Computed values

Formula & Symmetry & lab value & Functional & Result \\
\hline
PtRh$_2$La$_2$Si$_3$ & Amm2 & - & r²SCAN & real part of the dielectric function at 633 nm 1.5; ε$_2$ at 633 nm 14 \\
Al$_8$Mo$_4$U & I4/mmm & - & r2SCAN+SOC & total magnetic moment per atom 0.10 μB per atom \\
MnSbS$_2$ & R$\bar{3}$m & - & r²SCAN & formation energy -0.54 eV per atom \\
AlIrCoTi & F$\bar{4}$3m & - & r²SCAN & Al 3p orbital occupancy per atom 2.5; occupied Al 3p band center relative to the Fermi level -3.95 eV \\
cubic caesium lithium molybdate & - & - & r²SCAN & maximum electronic contribution to the Pockels coefficient 1.03 pm/V; real part of the refractive index 1.57 \\
MoW$_5$ & Cmmm & - & r²SCAN & elastic tensor component C$_{11}$ 547 GPa; elastic tensor component C$_{12}$ 194 GPa; elastic tensor component C$_{13}$ 196 GPa; elastic tensor component C$_{22}$ 515 GPa; elastic tensor component C$_{23}$ 226 GPa; elastic tensor component C$_{33}$ 514 GPa \\
Bi$_2$GeO$_5$ & Pnma & Bi2GeO5 (orthorhombic, Cmc21): optical gap = 3.35 eV (powder, nanostructure, from absorption edge near 370 nm, nanosheet microflowers, UV-vis diffuse reflectance) & r2SCAN + spin-orbit coupling & r2SCAN band gap with spin-orbit coupling 2.51 eV \\
Ho2Ti2O7 & Fd-3m & - & r²SCAN & shear modulus 114 GPa; Young's modulus E 289 GPa \\